GGA-PBE predicts that LaOs6B2C (I4/mmm) has a total spin moment of 0.00 μB per formula unit.
r2SCAN+U+rVV10 predicts that MgV2F12 (P31c) has a total spin moment of 0.00 μB/formula unit.
r²SCAN predicts that NbCrCo2 (P3m1) has a magnetic moment per formula unit of 2.26 μB.
r²SCAN gives Sc4GeS2 (Cmcm) a total magnetic moment of 0.00 μB per formula unit.
r²SCAN gives LaPuN2I (P21/m) a net magnetic moment per formula unit of 0.00 μB.
GGA-PBEsol predicts that AgVI4 (C2) has a total spin moment of 0.00 μB per formula unit.
DFT-LDA gives MgRh4CoGa2 (P4/mmm) (remark: another spin order may be lower) a net moment of 3.00 μB/formula unit.
r²SCAN predicts that Ba2PF (C2/m) has a magnetic moment of 0.00 μB per formula unit.
r2SCAN+rVV10 predicts that BaSrZn (P4/nmm) has a net magnetic moment of 0.00 μB per formula unit.
optB88-vdW gives Na2Li2MoO4 (C2/m) (remark: another spin order may be lower) a net moment per formula unit of 1.99 μB.
r²SCAN predicts that Fe7NiN2 (C2/m) has a magnetic moment per formula unit of 19.74 μB.
GGA-PBE gives Sr2NiIrO6 (P21/c) a net moment of 0.00 μB/formula unit.
optB88-vdW predicts that brucite-type H2CoO2 (remark: other calculations of this phase find no net moment) has a total magnetic moment of 3.00 μB/formula unit.
r²SCAN predicts that SrSnTe2 (P-3m1) has a total magnetic moment per formula unit of 0.00 μB.
DFT-LDA gives CdCrSe2 (R3m) (remark: another spin order may be lower) a magnetic moment per formula unit of 4.0 μB.
rVV10 gives FeNbS2Se2 (P-6m2) (remark: another spin order may be lower) a total magnetic moment per formula unit of 1.60 μB.